{"formula": "trigonal LuH3", "case": "(0001) surface plane, top layer 3 H, then H", "xc": "r2SCAN meta-GGA", "out-of-plane displacement of outer hydrogen atoms (positive away from the slab centre) [Å]": 0.03}
{"formula": "Sc6Si2SbSe3", "sg": "C2/m", "xc": "r2SCAN meta-GGA", "unscreened Drude plasma energy [eV]": 3.14, "lowest unscreened intraband plasma energy over electric-field directions [eV]": 2.94, "lowest bulk plasmon energy [eV]": 17.13, "interband transition threshold [eV]": 0.50, "solar-weighted absorptance of an optically thick sample [%]": 58, "visible light transmission (VLT) through a 10 nm film [%]": 37}
{"formula": "AuSbO4", "sg": "Cc, no. 9", "case": "600 K", "xc": "r2SCAN meta-GGA", "lattice thermal conductivity κL of an individual 100 nm crystallite along the a axis [W m⁻¹ K⁻¹]": 2.7, "κL along b in a single 100 nm grain [W m⁻¹ K⁻¹]": 2.3, "lattice contribution to the thermal conductivity along c within one grain of size 100 nm [W m⁻¹ K⁻¹]": 4.5}
{"formula": "NaCeP2O7", "sg": "Pnma, no. 62", "xc": "r2SCAN+U", "energy above the convex hull [meV/atom]": 1, "density [g/cm3]": 3.87}
{"formula": "BiZn2ScO6", "sg": "R3, no. 146", "xc": "r2SCAN meta-GGA", "O c-axis RMS displacement at 298 K [Å]": 0.091, "u_rms,⊥c(O, 298 K) [Å]": 0.079}
{"formula": "AgRuH2Cl8", "sg": "P-1, no. 2", "xc": "r2SCAN+rVV10", "energy above the convex hull [meV/atom]": 11, "cohesive energy (E_coh) [eV atom⁻¹]": 2.76, "density [g/cm3]": 3.11}
{"formula": "Ga2AlAs3", "sg": "I-4m2, no. 119", "case": "-1.2% equibiaxial strain in (001)", "xc": "PET-OMat-S (machine-learned potential)", "remark": "without LO-TO splitting", "highest phonon wavenumber at q = 0 (without LO–TO splitting) [cm⁻¹]": 370}
{"formula": "Li2Cu4AuAsCl", "sg": "P4/nmm", "xc": "r2SCAN meta-GGA", "calculated Eg [eV]": 0.00}